Simulation summary

monoclinic Ba2GeF8 (#12)
functional: r2SCAN shifted to the HSE06 gap
onset of direct absorption at 1 per μm: 8.78 eV
calculated onset above band gap: 0.29 eV
onset of direct absorption at 10 per μm: 9.45 eV
direct absorption at 589 nm: 0.00 per μm
efficiency of an ideal solar cell 0.5 μm thick by direct absorption: 0.0 %

monoclinic C13H8F2O (#15)
functional: r2SCAN+rVV10 shifted to the HSE06 gap
onset of direct absorption at 1 per μm: 4.15 eV
calculated onset above band gap: 0.10 eV
onset of direct absorption at 10 per μm: 4.63 eV
direct absorption at 589 nm: 0.00 per μm
efficiency of an ideal solar cell 0.5 μm thick by direct absorption: 0.0 %

orthorhombic In2TeO6 (indium tellurate) (#58)
functional: r2SCAN shifted to the HSE06 gap
onset of direct absorption at 1 per μm: 4.07 eV
calculated onset above band gap: 0.67 eV
onset of direct absorption at 10 per μm: 4.81 eV
direct absorption at 589 nm: 0.00 per μm
efficiency of an ideal solar cell 0.5 μm thick by direct absorption: 0.1 %

wurtzite-derived Zn2PN3
functional: r2SCAN shifted to the HSE06 gap
onset of direct absorption at 1 per μm: 5.05 eV
calculated onset above band gap: 0.88 eV
onset of direct absorption at 10 per μm: 5.86 eV
direct absorption at 589 nm: 0.00 per μm
efficiency of an ideal solar cell 0.5 μm thick by direct absorption: 0.0 %